First-principles data

r2SCAN predicts that KHgAsO4 (I-4) has an As quadrupolar coupling constant C_Q (absolute value) of 12.1 MHz, an As NQR frequency ν_NQR (highest line) of 6.03 MHz, an electric field gradient V_zz at O of 12.9 ×10²¹ V/m², a η of the EFG at O of 0.40, an O quadrupolar coupling constant C_Q (absolute value) of 8.02 MHz and an O NQR frequency ν_NQR (highest line) of 2.34 MHz.

r2SCAN predicts that Ca2PdAu3 (Pmm2) has a 400–700 nm absorption cross section per volume of a sphere in water in the small-particle limit of 20 μm²/μm³ and a 700–1350 nm absorption cross section per volume of a sphere in water in the small-particle limit of 9.9 μm²/μm³.

PBEsol+SOC predicts that Fe2Co3Pt4 (C2/m) has a magnetic moment per atom of 1.3 Bohr magnetons per atom.

HSE06 + SOC predicts that electrons in Bi2(SO4)3 (R-3) has a thermopower at 600 K for a doping level of 1e+18 cm⁻³ of -701 μV K⁻¹, a thermopower at 600 K for a doping level of 1e+19 cm⁻³ of -503 μV K⁻¹, a thermopower at 600 K for a doping level of 1e+20 cm⁻³ of -304 μV K⁻¹ and a thermopower at 600 K for a doping level of 1e+21 cm⁻³ of -98 μV K⁻¹.